First-principles data

RbZn4As2P (space group P4/mmm) by DFT (r2SCAN) => basal-plane hole effective mass 0.35 m_0, hole effective mass along the c axis 14 m_0
tetragonal CoPt2Zn (111) (space group P4/mmm) by DFT (r2SCAN) (remark: on (111), next to Co and Pt) => r2SCAN activation energy for dissociation of adsorbed O2 0.15 eV
tetragonal Mg4NiRh (space group P4/mmm) by DFT (r2SCAN) => reflectivity (450 nm) 54 %, reflectivity (550 nm) 49 %, reflectivity (633 nm) 55 %, reflectivity (650 nm) 58 %
1T-HfS2, (0001) plane strained biaxially by -0.75% by QSGW => computed band gap 2.20 eV [experiment: unstrained HfS2 (P-3m1): band gap 1.96 eV (indirect)]
rhombohedral Pd12Cu6Ga (space group R-3) by DFT (r2SCAN) => plasma frequency 3.44 eV, root-mean-square Fermi velocity 3.08 ×10⁵ m/s, λ × ρ_0 17.5 ×10⁻¹⁶ Ω m², ω_p,min 3.00 eV, largest principal plasma frequency 4.18 eV, product of bulk resistivity and mean free path (ρ_0λ) along the optimal axis 12.5 ×10⁻¹⁶ Ω m²
monoclinic BiTeSe3 (space group P21/m) by r2SCAN+rVV10 (remark: has imaginary modes) => most negative phonon frequency -80 1/cm, ω_max 240 1/cm
monoclinic CaZnAs (space group C2/m), electron transport by HSE06 with spin–orbit coupling => Seebeck coefficient at room temperature and a carrier concentration of 1e+18 cm⁻³ -433 uV/K, Seebeck coefficient at room temperature and a carrier concentration of 1e+19 cm⁻³ -238 uV/K, Seebeck coefficient at room temperature and a carrier concentration of 1e+20 cm⁻³ -78 uV/K, Seebeck coefficient at room temperature and a carrier concentration of 1e+21 cm⁻³ -65 uV/K
orthorhombic MgIn2CuAl3Ge2 (space group Amm2) by PET-OMat-S (machine-learned potential) => G_H 19.64 GPa, VRH Young's modulus 52.79 GPa, highest Gamma-point phonon wavenumber of the calculated cell 273.1 1/cm, mixing energy relative to Mg3CuAl3Ge2 and In3CuAl3Ge2 in the P-62m structure 22.79 meV atom⁻¹, Poisson's ratio (Voigt–Reuss–Hill average) 0.344, longitudinal acoustic velocity (polycrystalline average) 3.975 km s⁻¹